DFT results

Ir<sub>2</sub>Cd<sub>3</sub> in P-3m1; HSE06; DOS within ~0.2 eV of E<sub>F</sub>: 0.379 states/eV per atom; polycrystalline shear modulus in the Voigt-Reuss-Hill approximation: 37.75 GPa; aggregate Young's modulus Y (VRH): 102.9 GPa; C11: 179.5 GPa; C12: 120.2 GPa; C13: 62.26 GPa
Na<sub>3</sub>Au<sub>2</sub>Br in P4/mmm; PBEsol; DOS within ~0.2 eV of E<sub>F</sub>: 0.116 states/eV per atom; polycrystalline shear modulus in the Voigt-Reuss-Hill approximation: 11.73 GPa; aggregate Young's modulus Y (VRH): 30.94 GPa; C11: 37.38 GPa; C12: 22.70 GPa; C13: 21.73 GPa